Simulation summary

formula & theory & binding energy [meV/Å²] & spacing [Å] & interface dipole [eV] \\
\hline
monolayer Bi$_2$Se$_3$ stacked on monolayer MoS$_2$ & r²SCAN+rVV10 & 15.3 & 3.35 & -0.00193 \\